formula	functional	% change in a per 1% change in cell volume	relative change in cell parameter c (%) for a relative volume change of 1%
stannite Cu₂CdSnS₄	r2SCAN meta-GGA	0.32	0.37